Simulation summary

Formula & Space group & Method & Result \\
\hline
L12 Cu3Au & Pm-3m & r2SCAN & avg. Bader charge (Cu) 0.19 e; avg. Bader charge (Au) -0.58 e \\
hexagonal Laves phase MgCo2 & - & r2SCAN & avg. Bader charge (Mg) 1.58 e; avg. Bader charge (Co) -0.79 e \\
intermetallic BaSrIn & I4mm & r2SCAN & avg. Bader charge (Ba) 0.88 e; avg. Bader charge (Sr) 1.00 e; avg. Bader charge (In) -1.88 e \\
Sc2ZrAu2 & P4/mbm & r2SCAN & avg. Bader charge (Sc) 1.59 e; avg. Bader charge (Zr) 0.79 e; avg. Bader charge (Au) -1.98 e \\
AlSi2Te6 & C2/c & r2SCAN+rVV10 & avg. Bader charge (Al) 1.85 e; avg. Bader charge (Si) 0.90 e; avg. Bader charge (Te) -0.61 e \\
intermetallic Mg2ZnSn & P4/mmm & r2SCAN & avg. Bader charge (Mg) 1.49 e; avg. Bader charge (Zn) -1.05 e; avg. Bader charge (Sn) -1.94 e \\
zirconium sulfide (Zr3S) & Cmcm & r2SCAN & avg. Bader charge (Zr) 0.56 e; avg. Bader charge (S) -1.68 e \\
intermetallic SrMg2PtGa & I4mm & r2SCAN & avg. Bader charge (Sr) 1.39 e; avg. Bader charge (Mg) 1.42 e; avg. Bader charge (Pt) -2.63 e; avg. Bader charge (Ga) -1.60 e \\
C26H26F2O2Ti & C2 & r2SCAN+rVV10 & avg. Bader charge (Ti) 2.04 e; avg. Bader charge (H) 0.07 e; avg. Bader charge (C) 0.00 e; avg. Bader charge (O) -1.17 e; avg. Bader charge (F) -0.72 e \\
ErCoSi & Pnma & r2SCAN & avg. Bader charge (Er) 1.49 e; avg. Bader charge (Co) -0.69 e; avg. Bader charge (Si) -0.80 e \\
calcium gallium germanide (Ca4Ga2Ge5) & P2/m & r2SCAN & avg. Bader charge (Ca) 1.39 e; avg. Bader charge (Ga) -0.48 e; avg. Bader charge (Ge) -0.92 e \\
strontium iridium oxide (SrIr2O6) & P-31m & r2SCAN & avg. Bader charge (Sr) 1.71 e; avg. Bader charge (Ir) 2.03 e; avg. Bader charge (O) -0.96 e \\
chromium tin sulfide (Cr5SnS8) & Cm & r2SCAN & avg. Bader charge (Cr) 1.37 e; avg. Bader charge (Sn) 0.91 e; avg. Bader charge (S) -0.97 e \\
intermetallic Sr2Au6GaSn & Pmmn & r2SCAN & avg. Bader charge (Sr) 1.49 e; avg. Bader charge (Au) -0.65 e; avg. Bader charge (Ga) 0.55 e; avg. Bader charge (Sn) 0.33 e \\
titanium molybdenum boride (TiMoB4) & Immm & r2SCAN & avg. Bader charge (Ti) 1.54 e; avg. Bader charge (Mo) 0.99 e; avg. Bader charge (B) -0.63 e \\
intermetallic LaPd2ZnGa & I-4m2 & r2SCAN & avg. Bader charge (La) 1.62 e; avg. Bader charge (Pd) -1.00 e; avg. Bader charge (Zn) 0.19 e; avg. Bader charge (Ga) 0.19 e \\